Calculated properties

AlIn2N3 (P-3m1)
functional: GW (G₀W₀@PBE)
calculated VBM–CBM gap: 1.6 eV

CsTmO2 (R-3m)
functional: r2SCAN
remark: 4f levels left out
calculated VBM–CBM gap: 3.0 eV

KSnP (P3m1)
functional: HSE06
calculated VBM–CBM gap: 1.5 eV

elpasolite Rb2NaLuF6
functional: HSE06
calculated VBM–CBM gap: 8.7 eV

antifluorite Rb2Te
functional: r2SCAN
calculated VBM–CBM gap: 2.3 eV
experimental value: Rb2Te (phase not stated): band gap 3.3 eV

HfAg2In (Fm-3m)
functional: LDA
calculated VBM–CBM gap: 0.0 eV

BaLa2Se4 (I-42d)
functional: HSE06
calculated VBM–CBM gap: 2.6 eV

SrCaSi (P4/nmm)
functional: HSE06
calculated VBM–CBM gap: 0.8 eV